Calculated properties

La2MgAl3 (space group P63/mmc) was studied in r²SCAN, where its dNN(Al–Al) equals 2.81 Å, its shortest Mg–Al distance equals 2.94 Å and its dNN(La–La) equals 3.18 Å.
Pd9PtSb2 (space group P4/mmm) was studied in r²SCAN, where its volume per atom equals 15.8 Å³/atom.
Pb2SnGeP4 (space group I-4) was studied in PET-MAD-S 1.6 (machine-learned potential), where its lowest zone-center optical phonon frequency (negative if imaginary) equals 34.37 cm-1.
Within r²SCAN, Ba(O2)3 (space group C2/c) is found to have a dNN(O–O) of 1.26 Å and a shortest Ba–O distance of 2.67 Å.